Simulation summary

compound, symmetry, case, theory, median free path (heat carriers) [nm], median speed (heat carriers) [km/s], median lifetime (heat carriers) [ps]
TaMnCoAl, F-43m, at 600 K, r2SCAN, 60, 3.5, 15
VPd2, Immm, at 600 K, r2SCAN, 6.5, 2.2, 2.9
CuRhAsO6, P-31c, at 600 K, r2SCAN, 7.8, 3.6, 2.0
ZnInAsSe, R3m, at 300 K, r2SCAN+rVV10, 110, 2.1, 51
MgGa4O7, C2/c, at 600 K, r2SCAN, 12, 2.7, 3.8
dicobalt germanide (Co2Ge), Pnma, at 300 K, r2SCAN, 9.4, 2.5, 3.6
vanadium(III) oxide (V2O3), P-1, at 300 K, r2SCAN+U, 41, 3.9, 9.2
Ba5SeS4, Immm, at 600 K, r2SCAN+rVV10, 34, 1.9, 14